Simulation summary

r2SCAN with HSE06 band edges run on chalcopyrite CuBS₂, fluorine atom occupying a sulfur lattice site finished: number of singly occupied orbitals in the +1 charge state = 0.00, number of singly occupied orbitals in the 0 charge state = 1, number of singly occupied orbitals in the -1 charge state = 0.00